Calculated properties

Crystal, Symmetry, System, Theory, Remark, E_vac − EF [eV], experimental value
Fe2NbC2(101) surface, No. 164, -, r²SCAN, -, 4.1, -
FeRuTi6(100) surface, No. 139, 10.6 Å thin film, r²SCAN, -, 4.2, -
Zr2Te(0001) surface, No. 194, -, r²SCAN, -, 4.8, -
PdLaSb(10-10) surface, No. 194, half a layer of La termination above PdSb, r2SCAN+rVV10, -, 1.8, -
PbInCa2(110) surface, No. 225, -, r²SCAN, -, 3.4, -
Nb5Cu, P4/mmm, "(110) surface, 7.0 Å film", r2SCAN+SOC, -, 4.5, -
La4As3(100) surface, No. 220, As termination above 2 La, r2SCAN+rVV10, -, 2.9, -
Ni3Nb2Si Laves phase(10-10) surface, -, 4.2 Å thin film, GGA-PBEsol, -, 4.2, -
Fe3MnSi4(11-20) surface, No. 146, half a layer of Si termination above FeSi, r²SCAN, -, 4.7, -
FeCu5Y2Ba4O14(010) surface, No. 65, 2 Ba termination above 2 O, r²SCAN, -, 1.5, -
HfPdGa, P-62c, "(0001) surface, ending in half a plane of Pd over 3 Ga", r²SCAN, -, 4.5, -
Pt2Al3Si, P4/nmm, (201) surface, r²SCAN, -, 4.5, -
MnCr2Se6, C2/m, "(40-1) surface, ending in Se over Se, Mn, Se and Cr", r2SCAN+rVV10, -, 5.9, -
GdGa3, P63/mmc, (10-11) surface, r²SCAN, -, 4.1, -
Nb3TiC4(201) surface, No. 65, -, r²SCAN, -, 3.6, -
AlFeSi2(001) surface, No. 63, Si termination above FeAl, r²SCAN, -, 4.1, -
CuAu2Ca2(100) surface, No. 71, 4.2 Å thin film, TM, doubtful, 3.3, -
hexagonal RuZrP(11-21) surface, -, 2 P termination above 2 Zr, r²SCAN, -, 3.9, -
Cr2SrAs2(103) surface, No. 139, Cr termination above As, r²SCAN, -, 3.8, -
Ga8As7N(111) surface, No. 216, half a layer of Ga termination above 3 Ga, r²SCAN, -, 3.8, -
Rh2SrB2N(001) surface, No. 139, B termination above 2 Rh, r²SCAN, -, 5.2, -
La3FeAl3Ge2, P-62m, "(11-20) surface, ending in 2 Al over FeGe2", r²SCAN, -, 4.3, -
Mg6Ni, P-1, "(21-1) surface, no spin", r²SCAN, -, 3.8, -
YLaSbO2(100) surface, No. 107, 9.8 Å thin film, HSE12, doubtful, 2.7, -
Ag2CaGe2(100) surface, No. 139, 8.6 Å thin film, r²SCAN, -, 3.9, -
CrB-type AlZr(021) surface, No. 63, -, r2SCAN+rVV10, -, 4.5, -
Ta2N(11-21) surface, No. 162, N termination above 3 Ta, r²SCAN, -, 4.1, -
Bi12AlO20, I23, (110) surface, r²SCAN, -, 5.2, -
Mo2Ti(10-12) surface, No. 164, -, r²SCAN, -, 3.8, -
TiMn2, P63/mmc, "(0001) surface, ending in Ti over 3 Mn", r²SCAN, -, 3.3, -
VO2(B), No. 12, (40-1) slab, r2SCAN+U, -, 5.2, VO2 (P21/c): work function 4.81 eV
Sr2Ti2O5, P4/mmm, "(101) surface, ending in TiO over O", r²SCAN, -, 2.9, -